MgCdZnWO6 (space group R3)
functional: r2SCAN+D3(BJ)-ATM
remark: without LO-TO splitting
top zone-centre optical mode: 831 cm^-1

Hf2PtAl3 (space group R-3m), (10-11) surface, ending in PtAl2 over Hf and, on the other side, ending in Hf over Al
functional: DFT-r2SCAN
mean specific surface energy: 1.90 J/m2
half the trace of the mean surface stress tensor (tensile positive): 1.6 N/m

orthorhombic Cs1 F5 Hg1 Pd1 (space group No. 74)
functional: DFT-r2SCAN
conduction-band effective mass: 1.60 m_0

rhombohedral Co5 Ni2 Pd1 (space group No. 160), at a pressure of 10 GPa
functional: DFT-PBEsol
length of lattice vector a: 2.477 angstrom
unit cell dimension c: 47.98 angstrom
ρ: 10.13 g cm⁻³
average nearest-neighbor distance: 2.418 angstrom
min. Co–1NN distance: 2.395 angstrom
longest Co bond length in the first coordination shell: 2.595 angstrom

AgZn2GaS4 (space group I-42m)
functional: mBJ
hole eff. mass (directional harmonic avg.): 1.512 m_0

CsMg4PAs2 (space group P4/mmm), at 1.5 GPa
functional: r2SCAN+D3(BJ)
wavenumber of the lowest-lying optical phonon at the Brillouin zone centre (negative if imaginary): 56.34 cm^-1
average ε$_∞$: 6.436
static refractive index n(0) averaged over directions: 2.537

trigonal Co1 Hg1 Np1 O6 (space group No. 163)
functional: r2SCAN+U
conduction-band effective mass: 20.00 m_0

α-PbO2-type tin(IV) oxide (space group No. 60), 119Sn nuclear gamma resonance (NGR) spectrum
functional: DFT-r2SCAN
Sn isomer shift relative to CaSnO$_3$ or SnO$_2$: 0.05 mm/s
electric quadrupole splitting at the tin nucleus: 0.24 mm/s
tin electric field gradient (V$_{zz}$): -2.74 ×10²¹ V/m²
quadrupole asymmetry parameter for tin: 0.66

orthorhombic Pd6 Sc5 Zn1 (space group No. 71)
functional: DFT-r2SCAN
K$_0$: 122 GPa

orthorhombic Au1 Cs1 Se2 Zn1 (space group No. 67)
functional: DFT-r2SCAN
max. principal κ$_L$ (300 K, BTE, r2SCAN): 0.92 W/(m·K)

triclinic C$_{16}$H$_{11}$BrO$_2$ (space group No. 2)
functional: r2SCAN+rVV10
ΔE$_{hull}$: 206 meV atom⁻¹
cohesive energy per atom: 5.31 eV per atom
ρ: 1.73 g cm⁻³

stannite CuZn$_2$GaSe$_4$ (space group No. 121), Mg$_{Cu}$, optimal growth conditions for forming the defect
functional: r2SCAN with HSE06 band edges
formation energy in the +1 charge state with the Fermi level at the valence band maximum: -0.59 eV
formation energy in the 0 charge state with the Fermi level at the valence band maximum: 1.19 eV
formation energy in the -1 charge state with the Fermi level at the valence band maximum: 3.74 eV

LaNi2B2 (space group C2/c)
functional: DFT-r2SCAN
DOS at the Fermi level: 0.47 per eV per atom

Cs5Bi2Te5 (space group C2/m)
functional: r2SCAN+rVV10
calculated band-gap energy: 0.00 eV

monoclinic Cl14 Cs1 Pu1 (space group No. 5)
functional: DFT-HSE06
calculated band-gap energy: 0.00 eV

Tutton salt Tl$_2$Cu(SO$_4$)$_2$·6H$_2$O
functional: r2SCAN+U
ΔE$_{hull}$: 0.0 meV atom⁻¹
ρ: 3.80 g cm⁻³
E$_{form}$ (SOC): -1.228 eV per atom

tetragonal O6 Sn2 Ti1 (space group No. 136), (101) surface plane, terminated by a half layer of Ti over O, from the bulk band edges
functional: DFT-r2SCAN
surface ionisation energy: 7.53 eV

tetragonal Ga1 P1 Se4 (space group No. 112)
functional: r2SCAN+D3(BJ)
remark: without LO-TO splitting
top zone-centre optical mode: 447 cm^-1

Ce2NpN2Se2 (space group C2/m)
functional: DFT-r2SCAN
saturation magnetization: 0.38 T
spin polarization at E$_F$: 100 %

rhombohedral La1 Rb1 S2 (space group No. 166)
functional: r2SCAN+rVV10
K$_0$: 42 GPa

Sr3P4O13 (space group P-1)
functional: DFT-r2SCAN
largest ω$_{LO}$ among the polar modes: 1280 cm^-1

rhombohedral Ni15 Ru2 Y2 (space group No. 166)
functional: DFT-r2SCAN
number of 4d electrons per yttrium atom in filled states: 2.2
centre of gravity of the occupied Y 4d states with respect to the Fermi energy: -2.79 eV
number of 3d electrons per nickel atom in filled states: 8.8
centre of gravity of the occupied Ni 3d states with respect to the Fermi energy: -2.18 eV
number of 4d electrons per ruthenium atom in filled states: 7.4
centre of gravity of the occupied Ru 4d states with respect to the Fermi energy: -3.03 eV

orthorhombic Hf1 Mg5 (space group No. 65)
functional: PET-MAD-S 1.6 (machine-learned potential)
Hill shear modulus: 25.58 GPa
polycrystalline Young's modulus (Hill): 65.26 GPa
VRH Poisson's ratio: 0.276
aggregate compressional wave velocity V$_P$: 4.679 km s⁻¹
polycrystalline transverse sound velocity: 2.603 km s⁻¹
elastic Debye temperature θ$_D$: 308.0 K

tetragonal Au7 Mg1 (space group No. 139)
functional: DFT-r2SCAN
⟨ε$_2$^inter⟩ (800–2500 nm): 36